Simulation summary

* Fe3In2Mn (Cmmm): DFT (r2SCAN) cell volume V (Z = 2) 184.3 Å³
* CN2Nb2Zr (P-3m1): MACE-MPA-0 (machine-learned potential) cell volume V (6 atoms) 69.56 Å³, volume per atom 11.59 Å³
* B3GaN2Sb2 (P3m1): PET-OMAD-S (machine-learned potential) cell volume V (8 atoms) 105.9 Å³
* CeHgNi (P-62m): hybrid DFT (HSE06) cell volume V (9 atoms) 179.6 Å³
* P5ScY4 (I4/m): OFR2 cell volume V 431.6 Å³, number of atoms in the cell 20, volume per atom 21.58 Å³
* Cs3Mo2O24S6V (C2/m): r²SCAN+U cell volume V 1148 Å³, number of atoms in the cell 72, volume per atom 15.95 Å³
* NiAs-type CuSn: PET-OMAD-S (machine-learned potential) cell volume V (4 atoms) 72.99 Å³
* chalcopyrite CdGeAs2 (I-42d): r²SCAN+rVV10 cell volume V (Z = 4) 398.9 Å³
* HfNbO8Ti2 (P422): DFT (PBEsol) cell volume V (Z = 1) 121.0 Å³, volume per atom 10.09 Å³
* AuCuIn2Bi4 (P3m1): PET-OMat-S (machine-learned potential) cell volume V 228.1 Å³, number of atoms in the cell 8
* KLiO5Si2 (P21): DFT (r2SCAN) cell volume V (Z = 2) 243.7 Å³
* HfRh4Sc2Zn (R-3m): DFT (r2SCAN) cell volume V (hexagonal axes, 24 atoms) 379.9 Å³, volume per atom 15.83 Å³